At the HSE12s level, Pt$_{10}$SiGe (#2) (remark: doubtful: the cells may differ in a second way, such as a distortion that only some of them made, so their differences needn't come from the stated change) shows a volume of the unit cell of 182.0 Å³, a number of atoms in the cell of 12 and a volume per atom of 15.16 Å³.
According to DFT (PBEsol), Pb$_3$SnS$_2$Se$_2$ (#12) has a volume of the unit cell of 423.3 Å³, a number of atoms in the cell of 16 and a volume per atom of 26.46 Å³.
At the PET-MAD-S 1.6 (machine-learned potential) level, FeSi-type RuSi (P213) shows a volume of the unit cell of 104.9 Å³ and a number of formula units Z of 4.
At the AM05 level, InGaSb$_2$O$_8$ (#2) shows a volume of the unit cell of 139.9 Å³, a number of atoms in the cell of 12 and a volume per atom of 11.66 Å³.
At the SevenNet-l3i5 (machine-learned potential) level, Au$_9$In$_3$Bi$_2$Sb (#146) shows a volume of the unit cell (hexagonal axes, 45 atoms) of 1051 Å³ and a volume per atom of 23.36 Å³.
According to CHGNet 0.3.0 (machine-learned potential), HgTiNSb (#156) has a volume of the unit cell (Z = 1) of 96.38 Å³.
At the PET-MAD-S 1.6+D3(BJ) (machine-learned potential) level, C$_6$F$_4$I$_2$ (#14) shows a volume of the unit cell (24 atoms) of 426.2 Å³ and a volume per atom of 17.76 Å³.
At the r²SCAN+rVV10 level, KZrS$_2$ (#166) shows a volume of the unit cell (hexagonal axes, 12 atoms) of 266.0 Å³.
At the DFT (r2SCAN) level, TaNbO$_5$ (#63) shows a volume of the unit cell (28 atoms) of 527.6 Å³.
According to PET-MAD-S 1.6 (machine-learned potential), TaNb$_3$P$_4$ (#25) has a volume of the unit cell (16 atoms) of 262.6 Å³.
At the DFT (PBEsol) level, Zr$_2$SiC (#194) shows a volume of the unit cell (8 atoms) of 126.3 Å³.
According to hybrid DFT (HSE06), CaBiSbO6 (P312) has a volume of the unit cell (Z = 1) of 126.9 Å³.
At the DFT (PBEsol) level, CuAl$_6$Si$_2$ (#189) shows a volume of the unit cell (9 atoms) of 140.0 Å³ and a volume per atom of 15.56 Å³.
At the DFT (r2SCAN) level, SrSc$_4$Zn$_5$ (#123) shows a volume of the unit cell of 201.1 Å³, a number of atoms in the cell of 10 and a volume per atom of 20.11 Å³.
According to MS1, ZrSi$_5$C$_6$ (#146) has a volume of the unit cell (hexagonal axes, Z = 3) of 404.7 Å³.
At the DFT (r2SCAN) level, BiSbNb2O8 (P-1) shows a volume of the unit cell of 333.1 Å³, a number of atoms in the cell of 24 and a volume per atom of 13.88 Å³.
At the DFT (r2SCAN) level, Cs4CoO2Te (Cmmm) shows a volume of the unit cell (Z = 2) of 703.5 Å³.
According to r²SCAN+rVV10, C$_{12}$H$_8$INO$_2$ (#43) has a volume of the unit cell (Z = 8) of 2072 Å³.
At the WC level, Bi$_2$S$_2$Se (#71) shows a volume of the unit cell (Z = 2) of 305.2 Å³.
At the DFT (PBE) level, ZnCdSe2 (Cm) shows a volume of the unit cell of 425.1 Å³, a number of formula units Z of 4 and a volume per atom of 26.57 Å³.
At the r²SCAN+U level, CrTiTaO6 (Cmm2) shows a volume of the unit cell (36 atoms) of 386.3 Å³.
According to PBE+U, Eu2AgGa7 (P-4m2) has a volume of the unit cell of 214.4 Å³ and a number of atoms in the cell of 10.
At the r²SCAN+U level, KSrTiOsO6 (Fddd) shows a volume of the unit cell (160 atoms) of 1917 Å³ and a volume per atom of 11.98 Å³.
According to DFT (r2SCAN), LiGe (#10) has a volume of the unit cell of 93.36 Å³, a number of atoms in the cell of 6 and a volume per atom of 15.56 Å³.